| Crystal | Symmetry | Method | Result |
|---|---|---|---|
| B2Co2La | I4/mmm, tetragonal | DFT-r2SCAN | percent change in lattice parameter a per 1% change in volume 0.25; Δc/c0 in percent at a ΔV/V0 of 1% 0.50 |
| La2MgO6Rh | P21/c, monoclinic | DFT-r2SCAN | percent change in lattice parameter a per 1% change in volume 0.22; percent change in lattice parameter b per 1% change in volume 0.48; Δc/c0 in percent at a ΔV/V0 of 1% 0.29 |